DFT results

At the r2SCAN+rVV10 level, the Cd(0001)/N-ended antiperovskite-structured Ti3AlN(001) interface shows a work of separation of 1.32 J/m², a work of adhesion (at most twice the metal's surface energy) of 0.92 J/m², a contact angle of 0 degrees and a spacing of 2.45 Å.
According to r2SCAN, CrNi12Al3 [P4/mmm] has a site moments (Cr) of -2.30 μB.